Simulation summary

We ran r²SCAN on NiSbF (Pmn2₁) and found that its ρλ along the worst axis is 237 ×10⁻¹⁶ Ω m².
We ran r²SCAN on Ni2RhPt (I-4m2) and found that its ρλ along the worst axis is 12.0 ×10⁻¹⁶ Ω m² and its degree of spin polarization of the current is -9 %.
When Ca₂UPuN₄ (P2/m) is calculated with r²SCAN, the ρλ along the worst axis is 143 ×10⁻¹⁶ Ω m² and the degree of spin polarization of the current is 100 %.
When LaMgSn₆ (P4/mmm) is calculated with r²SCAN, the ρλ along the worst axis is 17.9 ×10⁻¹⁶ Ω m².
When ZrNbAs (I4/mmm) is calculated with r²SCAN, the ρλ along the worst axis is 18.0 ×10⁻¹⁶ Ω m².
We ran r2SCAN+rVV10 on BaRhPtBi2 (P21/m) and found that its ρλ along the worst axis is 104 ×10⁻¹⁶ Ω m².
When Zr₃TaPd₁₂ (P4/mmm) is calculated with r²SCAN, the ρλ along the worst axis is 47.5 ×10⁻¹⁶ Ω m² and the degree of spin polarization of the current is 6 %.
When Y4Se3 (R-3m) is calculated with r2SCAN+rVV10, the ρλ along the worst axis is 53.6 ×10⁻¹⁶ Ω m².
When Hf₄TiRh₅ (P4/mmm) is calculated with r²SCAN, the ρλ along the worst axis is 17.1 ×10⁻¹⁶ Ω m².
When SrIrInGa (R3m) is calculated with r²SCAN, the ρλ along the worst axis is 70.2 ×10⁻¹⁶ Ω m².
We ran r²SCAN on MgZr₅Zn₃ (P6₃/mcm) and found that its ρλ along the worst axis is 60.8 ×10⁻¹⁶ Ω m².
When AuSb₃ (R3̄m) is calculated with r2SCAN+rVV10, the ρλ along the worst axis is 9.06 ×10⁻¹⁶ Ω m².
We ran r2SCAN+rVV10 on LaScAs (P4/nmm) and found that its ρλ along the worst axis is 44.5 ×10⁻¹⁶ Ω m² and its degree of spin polarization of the current is 59 %.
We ran r²SCAN on Ba₂MgIn₆ (P3̄m1) and found that its ρλ along the worst axis is 38.1 ×10⁻¹⁶ Ω m².
We ran r²SCAN on Fe₂Co₅Ir (I4/mmm) and found that its ρλ along the worst axis is 14.4 ×10⁻¹⁶ Ω m² and its degree of spin polarization of the current is 46 %.
When ScMg5In6 (Immm) is calculated with r²SCAN, the ρλ along the worst axis is 13.7 ×10⁻¹⁶ Ω m².
We ran r²SCAN on CaY₂Cu₂Al₇ (R3̄m) and found that its ρλ along the worst axis is 29.3 ×10⁻¹⁶ Ω m².
We ran r²SCAN on NbCrGaC (P3̄m1) and found that its ρλ along the worst axis is 145 ×10⁻¹⁶ Ω m².
When Th₃Ir₂Ge₄ (C2/m) is calculated with r²SCAN, the ρλ along the worst axis is 44.0 ×10⁻¹⁶ Ω m².
We ran r²SCAN on HfTiCu₂ (Pmmn) and found that its ρλ along the worst axis is 19.4 ×10⁻¹⁶ Ω m² and its degree of spin polarization of the current is -12 %.
When La₂NiAuZn (P2₁/m) is calculated with r²SCAN, the ρλ along the worst axis is 25.6 ×10⁻¹⁶ Ω m².
When Eu₂Co₁₂P₇ (P6̄) is calculated with r²SCAN, the ρλ along the worst axis is 72.7 ×10⁻¹⁶ Ω m² and the degree of spin polarization of the current is 47 %.
We ran r²SCAN on Y2NiAl6Si4 (R-3m) and found that its ρλ along the worst axis is 73.5 ×10⁻¹⁶ Ω m².
When α-rhenium dioxide is calculated with r²SCAN, the ρλ along the worst axis is 335 ×10⁻¹⁶ Ω m².
We ran r²SCAN on Mg₂Pt₄Cu₂B (I4/mmm) and found that its ρλ along the worst axis is 17.5 ×10⁻¹⁶ Ω m².
When La₆P₂NTe₃ (C2/m) is calculated with r2SCAN+rVV10, the ρλ along the worst axis is 53.4 ×10⁻¹⁶ Ω m².
We ran r²SCAN on Ca2Au8Zn3Ga (C222) and found that its ρλ along the worst axis is 19.2 ×10⁻¹⁶ Ω m².
We ran r²SCAN on LaAu₂ (P6/mmm) and found that its ρλ along the worst axis is 16.5 ×10⁻¹⁶ Ω m².
We ran r²SCAN on SrPdGa3 (I4mm) and found that its ρλ along the worst axis is 16.3 ×10⁻¹⁶ Ω m².
When Gd₂VZnAs₂O₂ (P4̄m2) is calculated with r²SCAN, the ρλ along the worst axis is 312 ×10⁻¹⁶ Ω m² and the degree of spin polarization of the current is 96 %.
When Ba₁₂Pd₅Au (C2/m) is calculated with r2SCAN+rVV10, the ρλ along the worst axis is 53.3 ×10⁻¹⁶ Ω m².
We ran r²SCAN on Sc₅TiAl₆ (Immm) and found that its ρλ along the worst axis is 38.5 ×10⁻¹⁶ Ω m².